SnCdAg₂Se₄ (Pm) by PBEsol => volume of the conventional unit cell (Z = 1) 218.5 Å³, volume per atom 27.31 Å³
NaB3O5 (P21/c) by r2SCAN => volume of the conventional unit cell 1193 Å³, number of formula units Z 12
Y₂TeSe (R3m) by r2SCAN+rVV10 => volume of the conventional unit cell (hexagonal axes) 315.1 Å³, number of atoms in the cell 12
CrGaLiO₄ (C2/c) by r2SCAN+U => volume of the conventional unit cell (28 atoms) 278.6 Å³, volume per atom 9.950 Å³
CdAl4SbAsP2Se (Pm) by PET-OMAD-S (machine-learned potential) => volume of the conventional unit cell (Z = 2) 475.5 Å³
Cs2Hg3I8 (Cm) by r2SCAN+D3 => volume of the conventional unit cell (Z = 2) 1187 Å³
VFe₃MnNiO₈ (P1̄) by r2SCAN+U => volume of the conventional unit cell 148.4 Å³, number of atoms in the cell 14, volume per atom 10.60 Å³
Cd₂Sn₃S₅ (R3m) by rev-vdW-DF2 => volume of the conventional unit cell (hexagonal axes) 770.2 Å³, number of formula units Z 3